## SrGa2Br6 (R3)
r2SCAN+rVV10 results
conventional cell volume (hexagonal axes): 904.2 Å³
number of formula units Z: 3

## rhombohedral Al₄CoRu (R3̄m)
DFT (PBE) results
conventional cell volume (hexagonal axes, Z = 3): 288.4 Å³

## tetragonal Cu₂Se₂Tl (I4/mmm)
r2SCAN+rVV10 results
conventional cell volume: 207.2 Å³
number of formula units Z: 2

## rhombohedral NOSc₂ (R3̄m)
DFT (r2SCAN) results
conventional cell volume (hexagonal axes): 134.0 Å³
number of formula units Z: 3

## NaBiS2 (I41/amd)
DFT (r2SCAN) results
conventional cell volume: 372.5 Å³
number of formula units Z: 4

## trigonal Ge₂Ir₇Si₂ (P3m1)
DFT (PBEsol) results
conventional cell volume (Z = 1): 164.7 Å³

## monoclinic CGeSi₄ (Cm)
hybrid DFT (HSE06) results
conventional cell volume: 200.5 Å³
number of atoms in the cell: 12

## cubic Pt₄Sb₄Sc₃Y (P4̄3m)
r2SCAN+rVV10 results
conventional cell volume (12 atoms): 261.0 Å³

## rhombohedral HfMgN₂ (R3̄m)
DFT (PBEsol) results
conventional cell volume (hexagonal axes): 133.8 Å³
number of formula units Z: 3

## monoclinic Cu₅Ni (P2/m)
SevenNet-l3i5 (machine-learned potential) results
conventional cell volume: 69.54 Å³
number of atoms in the cell: 6
volume per atom: 11.59 Å³

## trigonal As₂BaSn₂ (P3̄m1)
DFT (r2SCAN) results
conventional cell volume: 159.4 Å³
number of formula units Z: 1
volume per atom: 31.88 Å³

## cubic Fe₂GaMn (Fm3̄m)
RPBE results
conventional cell volume (16 atoms): 188.8 Å³
volume per atom: 11.80 Å³

## rock-salt CaSe (Fm-3m)
PET-OMAD-S (machine-learned potential) results
conventional cell volume: 202.0 Å³
number of formula units Z: 4

## orthorhombic indium orthovanadate (InVO₄) (Cmcm)
r2SCAN+rVV10 results
conventional cell volume: 320.2 Å³
number of atoms in the cell: 24
volume per atom: 13.34 Å³

## trigonal S₂SeZn₃ (P3m1)
DFT (PBE) results
conventional cell volume (Z = 1): 128.4 Å³

## tetragonal NbRb₃Se₄ (I4̄2m)
DFT (PBEsol) results
conventional cell volume: 727.9 Å³
number of atoms in the cell: 16

## monoclinic CdFeSe₂ (Cm)
SevenNet-0 (machine-learned potential) results
remark: doubtful
conventional cell volume (Z = 2): 209.2 Å³

## cubic barium lead oxide (Pm3̄m)
DFT (PBE) results
conventional cell volume: 82.26 Å³
number of atoms in the cell: 5

## orthorhombic BaO₆SrZr₂ (Amm2)
PET-OMat-S (machine-learned potential) results
conventional cell volume: 297.4 Å³
number of formula units Z: 2

## tetragonal FeIrZr₂ (P4/mmm)
DFT (r2SCAN) results
conventional cell volume (Z = 1): 68.88 Å³

## rhombohedral diantimony tritelluride (Sb₂Te₃) (R3̄c)
B1WC results
conventional cell volume (hexagonal axes, 30 atoms): 1028 Å³

## monoclinic Ca₅N₄SeSr₃ (Cm)
DFT (r2SCAN) results
conventional cell volume: 634.8 Å³
number of formula units Z: 2

## Ba4PbBr10 (Immm)
r2SCAN+rVV10 results
conventional cell volume (Z = 2): 1094 Å³

## rhombohedral CFe₄PbTi₂ (R3̄m)
PET-OMat-S (machine-learned potential) results
conventional cell volume (hexagonal axes, Z = 3): 311.3 Å³

## Cs2KRbAu2P2 (Pm)
HISS+SOC results
conventional cell volume: 260.8 Å³
number of formula units Z: 1

## tetragonal BrLuS (P4/nmm)
r2SCAN+rVV10 results
conventional cell volume: 161.0 Å³
number of atoms in the cell: 6

## cubic Ba₂LiO₆Ru (Fm3̄m)
SevenNet-0 (machine-learned potential) results
conventional cell volume (40 atoms): 542.9 Å³
volume per atom: 13.57 Å³

## cubic PdRuSc₂ (Fm3̄m)
optB86b-vdW results
conventional cell volume: 268.0 Å³
number of atoms in the cell: 16

## orthorhombic GaO₂Tl (P2₁2₁2₁)
DFT (r2SCAN) results
conventional cell volume: 254.4 Å³
number of formula units Z: 4
volume per atom: 15.90 Å³

## NiNbF8 (R3)
r2SCAN+U+rVV10 results
conventional cell volume (hexagonal axes, 90 atoms): 1119 Å³
volume per atom: 12.43 Å³

## orthorhombic C₂N₂TaZr₃ (Cmmm)
BEEF-vdW results
conventional cell volume (Z = 2): 194.2 Å³

## Na4AgF4Br (Cm)
DFT (PBEsol) results
conventional cell volume (Z = 2): 320.8 Å³
volume per atom: 16.04 Å³